tetragonal BaNiP<sub>4</sub>Pd (space group I-4m2, #119) (uniaxial [100] strain of -1.5%) was studied in PBEsol+DMFT, where its largest long-lived d-shell local moment in the paramagnetic state equals 0.058 μB, its maximum instantaneous local moment of a d shell equals 0.977 μB and its quasiparticle mass enhancement 1/Z equals 1.105.
rhombohedral Fe<sub>3</sub>Si<sub>2</sub> (space group R-3m, #166) ((0001) plane strained biaxially by -2.25%, remaining dimensions unchanged) was studied in PBEsol+DMFT, where its largest long-lived d-shell local moment in the paramagnetic state equals 0.818 μB, its maximum instantaneous local moment of a d shell equals 1.849 μB and its quasiparticle mass enhancement 1/Z equals 2.128.
tetragonal CoRh<sub>8</sub> (space group I4/mmm, #139) (at a pressure of 8 GPa) was studied in PBEsol+DMFT, where its largest long-lived d-shell local moment in the paramagnetic state equals 0.626 μB, its maximum instantaneous local moment of a d shell equals 1.657 μB and its quasiparticle mass enhancement 1/Z equals 1.339.
Within PBEsol+DMFT, tetragonal Ba<sub>2</sub>FeO<sub>6</sub>Ru (space group P4/mmm, #123) (P4/mmm atomic arrangement with 67% mixed pairs) is found to have a largest long-lived d-shell local moment in the paramagnetic state of 4.371 μB and a maximum instantaneous local moment of a d shell of 4.447 μB.
The (001) facet of orthorhombic K<sub>2</sub>Pd<sub>3</sub>Te<sub>4</sub> (space group Fmmm, #69) (13.5 Å thick) was studied in PBEsol+DMFT, where its largest long-lived d-shell local moment in the paramagnetic state equals 0.016 μB and its maximum instantaneous local moment of a d shell equals 0.710 μB.
Within PBEsol+DMFT, hexagonal IrRh<sub>2</sub>Zn<sub>3</sub>Zr<sub>3</sub> (space group P-62m, #189) is found to have a largest long-lived d-shell local moment in the paramagnetic state of 0.000 μB, a maximum instantaneous local moment of a d shell of 1.184 μB and a quasiparticle mass enhancement 1/Z of 1.014.
Within PBEsol+DMFT, trigonal CoMn<sub>2</sub>Pt<sub>5</sub> (space group P3m1, #156) is found to have a largest long-lived d-shell local moment in the paramagnetic state of 3.761 μB and a maximum instantaneous local moment of a d shell of 3.893 μB.
Within PBEsol+DMFT, the point defect Cr<sub>Fe</sub> (next to 4 Co, 4 Fe and 4 Pd) in tetragonal Co<sub>2</sub>Fe<sub>5</sub>NiPd<sub>2</sub> (space group P4/mmm, #123) (20% Cr doping) is found to have a largest long-lived d-shell local moment in the paramagnetic state of 2.466 μB and a maximum instantaneous local moment of a d shell of 2.717 μB.
Within PBEsol+DMFT, cubic IrNb<sub>3</sub> (space group Pm-3n, #223) is found to have a largest long-lived d-shell local moment in the paramagnetic state of 0.063 μB and a maximum instantaneous local moment of a d shell of 1.718 μB.
Within PBEsol+DMFT, cubic Re<sub>4</sub>ScTi (space group F-43m, #216) is found to have a largest long-lived d-shell local moment in the paramagnetic state of 0.135 μB, a maximum instantaneous local moment of a d shell of 1.596 μB and a quasiparticle mass enhancement 1/Z of 1.038.
Within PBEsol+DMFT, tetragonal Br<sub>5</sub>Rb<sub>2</sub>Ti (space group P4/mmm, #123) is found to have a largest long-lived d-shell local moment in the paramagnetic state of 1.006 μB and a maximum instantaneous local moment of a d shell of 1.448 μB.
monoclinic HfSe<sub>2</sub>Te<sub>6</sub>Ti<sub>2</sub>Zr (space group Pm, #6) was studied in PBEsol+DMFT, where its largest long-lived d-shell local moment in the paramagnetic state equals 0.130 μB, its maximum instantaneous local moment of a d shell equals 1.515 μB and its quasiparticle mass enhancement 1/Z equals 1.106.
Within PBEsol+DMFT, cubic MnSn (space group P2<sub>1</sub>3, #198) is found to have a largest long-lived d-shell local moment in the paramagnetic state of 3.324 μB and a maximum instantaneous local moment of a d shell of 3.508 μB.
CsRb2RhO4 (space group I-4m2) (-2% uniaxial strain along [001]) was studied in PBEsol+DMFT, where its largest long-lived d-shell local moment in the paramagnetic state equals 0.725 μB, its maximum instantaneous local moment of a d shell equals 1.538 μB and its quasiparticle mass enhancement 1/Z equals 1.500.
Within PBEsol+DMFT, the (100) facet of tetragonal Fe<sub>2</sub>MnPt (space group I4/mmm, #139) (7.2 Å thick) (remark: not the ground state) is found to have a largest long-lived d-shell local moment in the paramagnetic state of 3.974 μB and a maximum instantaneous local moment of a d shell of 4.051 μB.
tetragonal MnPd<sub>3</sub>S<sub>4</sub> (space group P4<sub>2</sub>/m, #84) was studied in PBEsol+DMFT, where its largest long-lived d-shell local moment in the paramagnetic state equals 4.336 μB and its maximum instantaneous local moment of a d shell equals 4.404 μB.